a hydrogen-like model (on r²SCAN's band mass) gives a Li-on-Be substitution in Be₂Si₂As₃P (C2) (remark: a hydrogen-like estimate) an acceptor transition level relative to the valence band maximum of 0.05 eV and a depth ΔE of the deepest defect level from the closer of Ec and Ev of 0.05 eV. r²SCAN, against HSE06's band edges gives a Sb-on-Te substitution in Be₇H₄Te₅ (P1) an acceptor transition level relative to the valence band maximum of 0.80 eV and a depth ΔE of the deepest defect level from the closer of Ec and Ev of 0.80 eV. r²SCAN, against HSE06's band edges predicts that a La-on-Hf substitution in Ag₂HfTeO₆ (R3) has an acceptor transition level relative to the valence band maximum of 1.22 eV and a depth ΔE of the deepest defect level from the closer of Ec and Ev of 1.13 eV. r²SCAN, against HSE06's band edges gives a Sb-on-Te substitution in Be₂PoTe (I4̄2d) an acceptor transition level relative to the valence band maximum of 0.26 eV and a depth ΔE of the deepest defect level from the closer of Ec and Ev of 0.26 eV. r²SCAN+rVV10, against HSE06's band edges predicts that a P-on-Se substitution in Cd₅SeS₄ (R3m) has an acceptor transition level relative to the valence band maximum of 0.76 eV and a depth ΔE of the deepest defect level from the closer of Ec and Ev of 0.76 eV. a hydrogen-like model (on r²SCAN+rVV10's band mass) predicts that a Cu-on-Zn substitution in Zn₂Sn₂Sb₃As (C2) (remark: a hydrogen-like estimate) has an acceptor transition level relative to the valence band maximum of 0.02 eV and a depth ΔE of the deepest defect level from the closer of Ec and Ev of 0.02 eV. a hydrogen-like model (on r²SCAN's band mass) predicts that Al on Ge's site in pyrite-type GeN2 (Pa-3) (remark: a hydrogen-like estimate) has an acceptor transition level relative to the valence band maximum of 0.05 eV and a depth ΔE of the deepest defect level from the closer of Ec and Ev of 0.05 eV. a hydrogen-like model (on r²SCAN+rVV10's band mass) predicts that a F interstitial in PbSnTe₂ (R3̄m) (remark: a hydrogen-like estimate) has an acceptor transition level relative to the valence band maximum of 0.00 eV and a depth ΔE of the deepest defect level from the closer of Ec and Ev of 0.00 eV. a hydrogen-like model (on r²SCAN's band mass) gives Sc on Hf's site in MgHfN2 (I41/amd) (remark: a hydrogen-like estimate) an acceptor transition level relative to the valence band maximum of 0.00 eV and a depth ΔE of the deepest defect level from the closer of Ec and Ev of 0.00 eV. r²SCAN, against HSE06's band edges predicts that a Li-on-Zn substitution in ZnIn₂GeN₄ (I4̄2m) has an acceptor transition level relative to the valence band maximum of 0.33 eV and a depth ΔE of the deepest defect level from the closer of Ec and Ev of 0.33 eV. a hydrogen-like model (on r²SCAN's band mass) gives interstitial Co in MgTa2N3 (P63/mcm) (remark: a hydrogen-like estimate) an acceptor transition level relative to the valence band maximum of 0.00 eV and a depth ΔE of the deepest defect level from the closer of Ec and Ev of 0.00 eV. r²SCAN, against HSE06's band edges gives Cu on Mg's site in MgBe2S3 (Cc) an acceptor transition level relative to the valence band maximum of 1.65 eV and a depth ΔE of the deepest defect level from the closer of Ec and Ev of 1.65 eV. r²SCAN+rVV10, against HSE06's band edges predicts that an As-on-Se substitution in CdBe₃Se₄ (I4̄2m) has an acceptor transition level relative to the valence band maximum of 1.19 eV, a depth ΔE of the deepest defect level from the closer of Ec and Ev of 1.19 eV, an acceptor-related photoluminescence band maximum ħω_max of 1.96 eV and a classical energy barrier to non-radiative capture at the defect of 2.54 eV. r²SCAN+rVV10, against HSE06's band edges predicts that a P-on-Te substitution in Mg₂CdZn₂Te₅ (I4̄m2) has an acceptor transition level relative to the valence band maximum of 0.37 eV and a depth ΔE of the deepest defect level from the closer of Ec and Ev of 0.37 eV. r²SCAN, against HSE06's band edges predicts that a Nb-on-Mn substitution in 8-MnP₄ has an acceptor transition level relative to the valence band maximum of 1.28 eV, a depth ΔE of the deepest defect level from the closer of Ec and Ev of 0.37 eV, a defect PL peak position of 1.17 eV and a classical energy barrier to non-radiative capture at the defect of 3.20 eV.